First-principles data

Calculations on Y6As5S in C2/m (+2% (001) biaxial strain) with SCAN+rVV10 yield a computed energy band gap of 0.00 eV. With r2SCAN meta-GGA, we obtain for ZrV2Mo in Immm a computed energy band gap of 0.00 eV. Calculations on Fe2Co4Ge2C in I4/mmm with HSE06 hybrid DFT yield a computed energy band gap of 0.00 eV. Calculations on ZrCoGe in P4/nmm with AM05 yield a computed energy band gap of 0.00 eV. With HSE06 hybrid DFT, we obtain for Rb3Mn2Br4Cl3 in Immm a computed energy band gap of 4.94 eV. With B3PW91, we obtain for NaBaSb in P4/nmm a computed energy band gap of 1.50 eV. Calculations on Nb2Co2Ga in P4/mbm with r2SCAN meta-GGA yield a computed energy band gap of 0.00 eV. With HSE06 hybrid DFT, we obtain for C20H8O6 in I41md a computed energy band gap of 2.68 eV. Calculations on Sr2Ag2ZrS5 in C2/m with HSE06 hybrid DFT yield a computed energy band gap of 1.16 eV. Measurements on Mg0.5Zn0.5O (alloy) find a band gap of 4.5 eV (film, metastable solid solution). Calculations on MgZnO2 in Cm (+1.6% biaxial strain in the (001) plane) with r2SCAN meta-GGA yield a computed energy band gap of 2.36 eV. With r2SCAN meta-GGA, we obtain for CdIr2Se4 in Fd-3m a computed energy band gap of 0.92 eV. With HSE06 hybrid DFT, we obtain for BaLaCuO4 in I4mm (+3% (001) biaxial strain) (remark: doubtful: it relaxed to a cell whose proportions differ from the given one's by over 8%) a computed energy band gap of 0.00 eV. Calculations on Li2NdGdF8 in I-4 with HSE06 hybrid DFT (remark: 4f levels left out) yield a computed energy band gap of 9.96 eV. Calculations on WNiRh in Imm2 with r2SCAN meta-GGA yield a computed energy band gap of 0.00 eV. With HSE06 hybrid DFT, we obtain for LiIn(CN2)2 in Pbcn a computed energy band gap of 4.25 eV. Calculations on BaAgB9O15 in R3c with HSE06 hybrid DFT yield a computed energy band gap of 5.82 eV. With HSE06 hybrid DFT, we obtain for MgCdSe2 in P-4m2 a computed energy band gap of 2.46 eV. With HSE06 hybrid DFT, we obtain for NaAg2AcCl6 in R3 a computed energy band gap of 3.96 eV. Calculations on PbFCl-type NdSeF with TM yield a computed energy band gap of 0.69 eV. Calculations on trifluoramine (NF3) in P63 with HSE06 hybrid DFT yield a computed energy band gap of 9.13 eV. With HSE06 hybrid DFT, we obtain for Sr3Si2As4 in C2/c a computed energy band gap of 1.49 eV. Calculations on a freestanding sheet of NbS2H in R3m (4-layer-thick film) with r2SCAN meta-GGA yield a computed energy band gap of 2.06 eV. Calculations on Na2LiSb in F-43m with HSE06 hybrid DFT yield a computed energy band gap of 1.27 eV. With HSE06 hybrid DFT, we obtain for TlTa(PO4)2 in C2/m a computed energy band gap of 4.60 eV.